First-principles data

LaRuFe₂O₆ [R3, rhombohedral] was studied in SevenNet-l3i5 (machine-learned potential), where its volume of the conventional unit cell (hexagonal axes, Z = 3) equals 363.8 Å³.
Ca₄InBi [P4mm, tetragonal] was studied in PBE, where its volume of the conventional unit cell equals 205.6 Å³ and its number of atoms in the cell equals 6.
NbNi₃ [Pmmn, orthorhombic] was studied in PBE, where its volume of the conventional unit cell equals 98.96 Å³, its number of atoms in the cell equals 8 and its volume per atom equals 12.37 Å³.
Within SG4, Na₂InGaTe₄ [Fmm2, orthorhombic] is found to have a volume of the conventional unit cell (32 atoms) of 1141 Å³.